Computed values

Crystal  Symmetry  Functional  Result
Ba2CuF6  Cmce  r2SCAN+U  Ba 5p PDOS per atom integrated over occupied states 5.9; occupied Ba 5p band center relative to the valence band maximum -9.62 eV; Cu 3d PDOS per atom integrated over occupied states 9.1; occupied Cu 3d band center relative to the valence band maximum -2.81 eV; F 2p PDOS per atom integrated over occupied states 5.8; occupied F 2p band center relative to the valence band maximum -2.43 eV
Sr4YTi3O12  Im-3m  r2SCAN  Y 4d PDOS per atom integrated over occupied states 1.4; E_F-referenced center of mass of the occupied Y 4d partial DOS -2.75 eV; Ti 3d PDOS per atom integrated over occupied states 2.0; E_F-referenced center of mass of the occupied Ti 3d partial DOS -3.09 eV; O 2p PDOS per atom integrated over occupied states 5.0; E_F-referenced center of mass of the occupied O 2p partial DOS -1.99 eV
Y2Sn  Pnma, #62  r2SCAN  Y 4d PDOS per atom integrated over occupied states 2.1; E_F-referenced center of mass of the occupied Y 4d partial DOS -1.64 eV; Sn 5s PDOS per atom integrated over occupied states 1.3; E_F-referenced center of mass of the occupied Sn 5s partial DOS -7.66 eV; Sn 5p PDOS per atom integrated over occupied states 3.2; E_F-referenced center of mass of the occupied Sn 5p partial DOS -2.35 eV
LiTl2Pu3O12  C2/m, #12  r2SCAN+U  Tl 6s PDOS per atom integrated over occupied states 1.8; occupied Tl 6s band center relative to the valence band maximum -3.09 eV; Tl 6p PDOS per atom integrated over occupied states 0.3; occupied Tl 6p band center relative to the valence band maximum -2.67 eV; Pu 6d PDOS per atom integrated over occupied states 1.6; occupied Pu 6d band center relative to the valence band maximum -3.74 eV
Na4P2Se6  Cmce, #64  r2SCAN+rVV10  P 3p PDOS per atom integrated over occupied states 3.1; Se 4p PDOS per atom integrated over occupied states 4.7; occupied Se 4p band center relative to the valence band maximum -1.72 eV
Hf5Cu3  P4/mmm, #123  r2SCAN  Hf 5d PDOS per atom integrated over occupied states 3.2; E_F-referenced center of mass of the occupied Hf 5d partial DOS -1.84 eV; Cu 3d PDOS per atom integrated over occupied states 9.6; E_F-referenced center of mass of the occupied Cu 3d partial DOS -3.44 eV
Ti2Ir3Zn  P4/mmm, #123  r2SCAN  Ti 3d PDOS per atom integrated over occupied states 2.8; E_F-referenced center of mass of the occupied Ti 3d partial DOS -3.20 eV; Ir 5d PDOS per atom integrated over occupied states 8.1; E_F-referenced center of mass of the occupied Ir 5d partial DOS -3.46 eV; Zn 3d PDOS per atom integrated over occupied states 10; E_F-referenced center of mass of the occupied Zn 3d partial DOS -7.39 eV
K2Pu3O8(TeO3)2  P-1, #2  r2SCAN+U  Te 5s PDOS per atom integrated over occupied states 1.3; occupied Te 5s band center relative to the valence band maximum -8.23 eV; Te 5p PDOS per atom integrated over occupied states 1.9; occupied Te 5p band center relative to the valence band maximum -4.16 eV; O 2p PDOS per atom integrated over occupied states 4.6; occupied O 2p band center relative to the valence band maximum -2.72 eV